When Pd5ZnS (space group P4/mmm) is calculated with r2SCAN, the ħω_p is 2.86 eV, the root mean square (RMS) electron velocity on the Fermi surface is 3.83 ×10⁵ m/s, the electrical resistivity times electron MFP is 26.2 ×10⁻¹⁶ Ω m², the plasma frequency along the direction where it is lowest is 2.64 eV, the maximum plasma energy ħω_p is 3.27 eV and the electrical resistivity times electron mean free path (ρ·λ) for transport along the best axis is 23.7 ×10⁻¹⁶ Ω m².
When a neutral Pd vacancy in a sheet of PdSeO3 (40-atom cell, from the pure elements) is calculated with AM05 (remark: doubtful: it includes the strain energy of another functional's geometry), the defect formation energy is 1.68 eV.
When Ge on P's site in Ag2P3 (space group C2/m) (site 4i at 0.32 0 0.03, in the growth that favours it most) is calculated with r2SCAN with HSE06 band edges, the defect formation energy with EF halfway between the VBM and CBM is 0.66 eV.
When a film of Ti2Pd on zinc selenide (001) is calculated with r2SCAN, the interface energy is 0.07 J/m2.